Computed values

At the r2SCAN level, Mn2CoNi (Fm-3m) shows a magnetic moment per formula unit of 9.06 μB. According to LDA, W$_{2}$CrSi$_{2}$C$_{5}$ (P3m1) (remark: another spin order may be lower) has a magnetic moment per formula unit of 1.13 μB. At the r2SCAN level, U$_{2}$B$_{3}$C$_{2}$ (Cmmm) shows a magnetic moment per formula unit of 0.00 μB. According to r2SCAN, YCu$_{2}$Si$_{2}$ (I4/mmm) has a magnetic moment per formula unit of 0.00 μB. According to r2SCAN, Heusler Co$_{2}$TaAl has a magnetic moment per formula unit of 2.0 μB. At the revTPSS level, Co$_{3}$Pd$_{4}$Sn$_{4}$ (P3m1) (remark: another spin order may be lower) shows a magnetic moment per formula unit of 0.71 μB. According to r2SCAN, YFe2O4 (R-3m) has a magnetic moment per formula unit of 0.00 μB. At the r²SCAN+rVV10 level, ZnBr$_{3}$Cl (P3$_{1}$12) shows a magnetic moment per formula unit of 0.00 μB. At the HSE06+D3(BJ) level, CuS$_{2}$C$_{2}$O$_{6}$H$_{6}$ (P-1) (remark: another spin order may be lower) shows a magnetic moment per formula unit of 1.00 μB. At the r²SCAN+rVV10 level, Pb2HgF6 (I4/mmm) shows a magnetic moment per formula unit of 0.00 μB. At the v2-sregTM level, Ba$_{3}$SrV$_{2}$O$_{8}$ (Amm2) (remark: another spin order may be lower) shows a magnetic moment per formula unit of 1.99 μB. According to HSE06, K$_{2}$Ti$_{4}$O$_{9}$ (C2/m) has a magnetic moment per formula unit of 0.00 μB. At the r²SCAN+rVV10 level, Nb4In2SnB2 (P-6m2) shows a magnetic moment per formula unit of 0.00 μB. According to r²SCAN+rVV10, CsK$_{2}$TaTe$_{4}$ (Pnma) has a magnetic moment per formula unit of 0.00 μB. At the r²SCAN+rVV10 level, CuMg$_{3}$AlTe$_{5}$ (P2$_{1}$) shows a magnetic moment per formula unit of 0.00 μB. According to PBEsol+SOC, FePd7 (Fm-3m) has a magnetic moment per formula unit of 5.24 μB.